[rev-vdW-DF2] InAl3Sb3N [R3m]: unit-cell volume (hexagonal axes, 24 atoms) = 606.5 Å³
[r2SCAN] MoVCaO6 [Cm]: cell volume V (Z = 2) = 230.8 Å³
[r²SCAN+rVV10] PtBi3 [Im-3]: volume of the unit cell (Z = 8) = 956.8 Å³
[HSE06] Fr2Se3 [Cmc21]: cell volume (Z = 4) = 845.1 Å³
[LDA] PbCuSeTe [Pmn21]: cell volume (8 atoms) = 209.5 Å³
[r2SCAN] GaIrNbLi [F-43m]: conventional cell volume (Z = 4) = 229.9 Å³, volume per atom = 14.37 Å³
[PET-OMAD-S (machine-learned potential)] GaBP2 [P-4m2]: unit-cell volume = 61.65 Å³, number of formula units Z = 1
[r²SCAN+rVV10] VNa4S4 [I-42m]: cell volume V = 462.2 Å³, number of atoms in the cell = 18
[PBEsol] Sn2BiKO6 [P4/mmm]: conventional cell volume (Z = 1) = 133.3 Å³, volume per atom = 13.33 Å³
[r²SCAN+rVV10] AsSe2 [C2/m]: conventional cell volume (12 atoms) = 306.8 Å³
[r2SCAN] Ga5InP3As3 [Cm]: unit cell volume = 540.8 Å³, number of formula units Z = 2, volume per atom = 22.53 Å³
[r2SCAN] TiIn3Sc3Se8 [R-3m]: unit cell volume (hexagonal axes, 45 atoms) = 1169 Å³, volume per atom = 25.97 Å³
[GFN1-xTB (tight binding)] InGaAl3P5 [R3m]: unit cell volume (hexagonal axes) = 676.9 Å³, number of formula units Z = 3
[r2SCAN] SrRhCuGe2 [I-4m2]: unit cell volume = 189.3 Å³, number of formula units Z = 2, volume per atom = 18.93 Å³
[MACE-MPA-0 (machine-learned potential)] Ga2InSb3 [R3]: unit cell volume (hexagonal axes, 36 atoms) = 1144 Å³
[r²SCAN+D3(BJ)-ATM] Ga5Ru2Ca [C2/m]: cell volume (Z = 2) = 274.3 Å³
[PBE] SnMg4GeSi2N8 [P1]: volume of the conventional unit cell = 190.9 Å³, number of formula units Z = 1, volume per atom = 11.93 Å³
[PBE] Cs3SF [Pnma]: volume of the unit cell (Z = 4) = 757.4 Å³, volume per atom = 37.87 Å³
[PBEsol] Cr2Ir3Cu [P4/mmm]: volume of the conventional unit cell (Z = 1) = 76.67 Å³
[r2SCAN] Sn5O6 [P-1]: cell volume V (Z = 4) = 791.1 Å³, volume per atom = 17.98 Å³
[r²SCAN+D4] P4SeS5 [Cm]: conventional cell volume = 411.5 Å³, number of atoms in the cell = 20, volume per atom = 20.57 Å³
[r2SCAN] Zr8GeSi7 [P-1]: cell volume V = 569.6 Å³, number of formula units Z = 2
[SCAN] hexagonal copper(II) sulfide: unit cell volume = 199.9 Å³, number of atoms in the cell = 12, volume per atom = 16.66 Å³
[r2SCAN] MnAgCuSbS4 [I-4]: volume of the conventional unit cell = 356.5 Å³, number of atoms in the cell = 16, volume per atom = 22.28 Å³
[r2SCAN] HfIn2MgN4 [P2/m]: cell volume V = 94.79 Å³, number of atoms in the cell = 8
[Stillinger-Weber (force field)] wurtzite cadmium telluride: unit cell volume = 135.9 Å³, number of atoms in the cell = 4
[PBE+U] Sn2NiGd3 [Pnma]: unit cell volume (Z = 4) = 634.3 Å³
[HSE06] NbZnCd2In3 [C2/m]: unit cell volume (Z = 2) = 308.3 Å³
[EAM (force field)] MoTi [Cmmm] (remark: doubtful: it relaxed to a cell whose proportions differ from the given one's by over 8%): conventional cell volume (Z = 2) = 66.07 Å³, volume per atom = 16.52 Å³
[PET-MAD-S 1.6+D3(BJ) (machine-learned potential)] Pb2ZrTiO6 [P4mm]: unit cell volume = 135.5 Å³, number of atoms in the cell = 10
[PBE] NbB2 (niobium diboride) [I41/amd]: volume of the conventional unit cell (Z = 4) = 111.1 Å³
[r²SCAN+rVV10] C16H15NO3 [P-1]: cell volume = 580.3 Å³, number of formula units Z = 2